* Ir1 Mg2 Si2 (C2/m, no. 12): r2SCAN formation energy relative to the convex hull 22 meV atom⁻¹, E$_{coh}$ per atom 4.47 eV/atom, density of states at the Fermi level 0.26 per eV per atom, bare electronic specific heat coefficient γ 3.05 mJ/(mol K²), crystallographic density D$_x$ 5.88 g/cm3, DFT+SOC formation energy -0.483 eV/atom
* Au1 Ba6 Pd1 (R-3, no. 148): r2SCAN formation energy relative to the convex hull 5 meV atom⁻¹, E$_{coh}$ per atom 2.86 eV/atom, density of states at the Fermi level 0.74 per eV per atom, bare electronic specific heat coefficient γ 13.92 mJ/(mol K²), crystallographic density D$_x$ 4.45 g/cm3, DFT+SOC formation energy -0.386 eV/atom